First-principles data

Al₂₄O₄₀Zn₃ [Cm, #8] | r2SCAN, harmonic | highest lattice vibrational frequency from the r2SCAN meta-GGA 897 cm-1 | DFT (r2SCAN) frequency of the lowest-lying period-doubling lattice mode (imaginary taken as negative) 30 cm-1 | band-edge frequency ratio f_upper/f_lower of the first phononic bandgap calculated with r2SCAN (1 if no gap exists) 1.01 | harmonic vibrational heat capacity per unit volume at 298 K calculated with r2SCAN 2.892 MJ/(m³·K)